{"compound": "C₁₆H₁₃NO₃S₂", "space_group": "P2₁", "method": "r2SCAN+rVV10", "average Bader volume of C [Å3]": 10.5, "average Bader volume of H [Å3]": 6.1, "average Bader volume of O [Å3]": 18.2, "average Bader volume of N [Å3]": 14.1, "average Bader volume of S [Å3]": 14.8}
{"compound": "C12H11Cl2N3Zn", "space_group": "P-1", "method": "r2SCAN+rVV10", "average Bader volume of Zn [Å3]": 12.2, "average Bader volume of C [Å3]": 10.0, "average Bader volume of N [Å3]": 14.4, "average Bader volume of H [Å3]": 5.9, "average Bader volume of Cl [Å3]": 33.6}
{"compound": "V2WRu", "space_group": "Fm-3m", "method": "r2SCAN", "average Bader volume of V [Å3]": 9.6, "average Bader volume of W [Å3]": 18.1, "average Bader volume of Ru [Å3]": 18.1}
{"compound": "Y₃Pt₄Sn₄", "space_group": "Immm", "method": "r2SCAN", "average Bader volume of Y [Å3]": 15.9, "average Bader volume of Pt [Å3]": 25.6, "average Bader volume of Sn [Å3]": 23.0}
{"compound": "ZrMnAs", "space_group": "I4/mmm", "method": "r2SCAN", "average Bader volume of Zr [Å3]": 15.2, "average Bader volume of Mn [Å3]": 13.1, "average Bader volume of As [Å3]": 22.6}
{"compound": "YbRh₃B₂", "space_group": "P6/mmm", "method": "r2SCAN", "average Bader volume of Yb [Å3]": 14.6, "average Bader volume of Rh [Å3]": 16.1, "average Bader volume of B [Å3]": 7.5}
{"compound": "CaPd(PO₄)₂", "space_group": "P3̄", "method": "r2SCAN", "average Bader volume of Ca [Å3]": 12.8, "average Bader volume of Pd [Å3]": 10.7, "average Bader volume of P [Å3]": 2.8, "average Bader volume of O [Å3]": 13.5}
{"compound": "InNp2F8", "space_group": "C2/m", "method": "r2SCAN+U", "average Bader volume of In [Å3]": 26.8, "average Bader volume of Np [Å3]": 16.6, "average Bader volume of F [Å3]": 14.4}